Formula & Space group & Functional & Result \\
\hline
Mn1 Ni5 & Cmmm & r2SCAN+rVV10 & mean density of states in a window of roughly ±0.2 eV centred on E$_{F}$ 0.656 states/eV per atom; degree of spin polarisation around E$_{F}$ -54.97 %; maximum spin magnetic moment on a single atom 3.591 μB \\
C$_{13}$H$_{9}$BrN$_{2}$ & P$\bar{1}$ & DFT-HSE06 & computed E$_{gap}$ 2.3 eV \\
RhSbAs & P21/c & DFT-r2SCAN & band-gap shift per unit pressure 9.5 meV/GPa; computed dE_g/d ln V -1.23 eV; computed V(∂E$_{g}$^dir/∂V) -2.60 eV; modulus of hydrostatic compression 130 GPa \\
C2 Sr1 & Immm & r2SCAN shifted to the HSE06 gap & static refractive index n(0) 1.87; high-frequency dielectric constant 3.49; n at 589 nm 1.92; zero-frequency electronic birefringence Δn(0) 0.286; refractive-index anisotropy at 589 nm 0.323; V-number 25 \\